Calculated properties

- tetragonal diplatinum silicide(112) surface: r²SCAN workfunction 5.25 eV; vs measured: Pt2Si (I4/mmm): work function = 5.6 eV (approximate mid-value of reported values)
- W3V in Fm-3m: HISS electronic density of states near the Fermi level (within about 0.2 eV) 0.302 states/eV per atom, Fermi velocity averaged over the Fermi surface 8.521 10⁵ m/s